AgRhO₂ (P6₃/mmc, No. 194), at the lattice parameters of AuRhO₂ by PBEsol+U -> calculated minimum direct energy gap 0.729 eV
Mg₄SSe₃ (Pm3̄m, No. 221), uniaxially strained by -1.5% along [001], zero transverse strain by DD-r²SCANH -> calculated minimum direct energy gap 3.411 eV
C₆H₅N₃OS (P2₁, No. 4), at a pressure of 6 GPa by r²SCAN+D3(BJ) -> calculated minimum direct energy gap 2.571 eV
GeO (germanium(II) oxide) (Pca2₁, No. 29) by PBEsol -> calculated minimum direct energy gap 1.906 eV